Within r²SCAN, the Sc-Au-Zn compound Sc3Au2Zn (space group P-3m1) is found to have a colour CIELAB (L*) of 68, a colour CIELAB (a*) of 5, a colour CIELAB (b*) of 4 and a colour CIELAB (C*) of 6. the magnesium tin oxide MgSn2O3 (space group C2/m) (ε_biax = -2% in the (001) plane) was studied in HSE06+D3, where its volume equals 16 Å³/atom. Within r²SCAN, the zinc beryllium selenide Zn3BeSe4 (space group P-43m) is found to have a shear modulus of 35 GPa and a Young's modulus of 89 GPa. Within a fit to the RPA's screening (on r2SCAN's bands), corundum-type Mg4Nb2O9 is found to have an inverse range of the screening of 1.42 Å⁻¹. the Mg-In-Ga-Sn compound MgIn2GaSn2 (space group Ibam) was studied in r²SCAN, where its absorption of a small sphere in water (400 to 700 nm) equals 7.4 μm²/μm³ and its absorption of a small sphere in water (700 to 1350 nm) equals 2.0 μm²/μm³. Within r²SCAN, the Y-Sc-Zn compound YScZn (space group I4mm) is found to have a states at the Fermi level per eV per atom of its element (Y 4d) of 0.98, a states at the Fermi level per eV per atom of its element (Sc 3d) of 1.07 and a states at the Fermi level per eV per atom of its element (Zn 3d) of 0.013. the Sr-Ni-Cu compound SrNi2Cu (space group R-3m) was studied in r²SCAN (remark: metallic, and in good metals electrons carry most of the heat), where its bulk over shear modulus equals 2.26, its longitudinal sound speed equals 4.47 km/s, its transverse sound speed equals 2.36 km/s, its mean sound speed equals 2.64 km/s, its Debye temperature equals 296 K and its minimum lattice thermal conductivity equals 0.73 W/(m K). Within r²SCAN, the Mg-Ag compound MgAg5 (space group Amm2) is found to have a width of hyperbolic range of 0.00 eV and a mean interband ε2 from 800 to 2500 nm of 26.